{"formula": "monoclinic BeMg2Hg2Se3Te2", "sg": "Cm", "xc": "DFT-PBEsol", "cell volume V [Å³]": 548.0, "number of formula units Z": 2}
{"formula": "GeSSe", "sg": "Pmm2", "xc": "DFT (LDA)", "remark": "doubtful: it relaxed to a cell whose proportions differ from the given one's by over 8%", "unit cell volume [Å³]": 67.33, "number of formula units Z": 1, "volume per atom [Å³]": 22.44}
{"formula": "Ca3PBrCl2", "sg": "P4/mmm", "xc": "DFT-PBEsol", "volume of the unit cell (Z = 1) [Å³]": 184.1}
{"formula": "CuAu-I-type RhMn", "xc": "DFT-PBE", "cell volume V [Å³]": 26.70, "number of formula units Z": 1}
{"formula": "cubic AlCoMn2", "sg": "F-43m", "xc": "DFT-r2SCAN", "volume of the unit cell (Z = 4) [Å³]": 198.9}
{"formula": "orthorhombic Zn5Pd6Mg", "sg": "Cmmm", "xc": "DFT-r2SCAN", "unit cell volume (Z = 2) [Å³]": 339.8}
{"formula": "tetragonal strontium titanate", "sg": "I4/mcm", "xc": "DFT-r2SCAN", "unit cell volume (20 atoms) [Å³]": 238.3, "volume per atom [Å³]": 11.92}
{"formula": "CsTaW6SbO24(NO2)", "sg": "P1", "xc": "r²SCAN+U", "unit cell volume (36 atoms) [Å³]": 550.4}
{"formula": "tetragonal indium antimonide", "sg": "P4/mmm", "xc": "PBEsol+D3(BJ)", "cell volume [Å³]": 53.04, "number of atoms in the cell": 2}
{"formula": "Si6C5Ge", "sg": "Cm", "xc": "PET-OMAD-S (machine-learned potential)", "volume of the unit cell (Z = 2) [Å³]": 282.1, "volume per atom [Å³]": 11.75}
{"formula": "orthorhombic Na6Cs3SbAs2O12", "sg": "I222", "xc": "SevenNet-0 (machine-learned potential)", "cell volume V [Å³]": 866.4, "number of atoms in the cell": 48}
{"formula": "trigonal Hf2CN4", "sg": "P-3m1", "xc": "r²SCAN+SOC", "volume of the unit cell (7 atoms) [Å³]": 85.87}
{"formula": "orthorhombic VKSi2O6", "sg": "Pnma", "xc": "r²SCAN+U+rVV10", "volume of the conventional unit cell (40 atoms) [Å³]": 568.8}
{"formula": "trigonal Ag6CrGe6", "sg": "P-3m1", "xc": "DFT-PBE", "unit cell volume [Å³]": 239.7, "number of formula units Z": 1}
{"formula": "trigonal Al3NP2", "sg": "P3m1", "xc": "DFT-PBEsol", "unit-cell volume (Z = 1) [Å³]": 101.0}
{"formula": "ReO3", "sg": "P6/mmm", "xc": "MACE-MPA-0 (machine-learned potential)", "cell volume [Å³]": 42.88, "number of formula units Z": 1}
{"formula": "tetragonal Ga2CoIr", "sg": "P4/mmm", "xc": "MACE-MPA-0 (machine-learned potential)", "conventional cell volume (4 atoms) [Å³]": 52.46}
{"formula": "tetragonal FeMgO2", "sg": "P4/mmm", "xc": "MACE-MPA-0 (machine-learned potential)", "volume of the conventional unit cell (Z = 1) [Å³]": 42.47}
{"formula": "rhombohedral ordered Sr0.5Ca0.5AgBr3", "sg": "R3", "xc": "r²SCAN+rVV10", "volume of the conventional unit cell (hexagonal axes) [Å³]": 908.7, "number of atoms in the cell": 30, "volume per atom [Å³]": 30.29}
{"formula": "tetragonal TiYAsO", "sg": "P4/nmm", "xc": "DFT-r2SCAN", "cell volume V [Å³]": 139.6, "number of atoms in the cell": 8}
{"formula": "monoclinic stannous fluoride", "sg": "C2/m", "xc": "r²SCAN+rVV10", "unit cell volume [Å³]": 207.1, "number of atoms in the cell": 12}
{"formula": "LiSr2IO6", "sg": "Fm-3m", "xc": "DFT-r2SCAN", "volume of the conventional unit cell (Z = 4) [Å³]": 493.2, "volume per atom [Å³]": 12.33}
{"formula": "zinc-blende cadmium selenide", "sg": "F-43m", "xc": "DFT-PBEsol", "cell volume V (Z = 4) [Å³]": 225.9}
{"formula": "orthorhombic AlPtNd", "sg": "Pnma", "xc": "DFT-r2SCAN", "cell volume (Z = 4) [Å³]": 250.7, "volume per atom [Å³]": 20.89}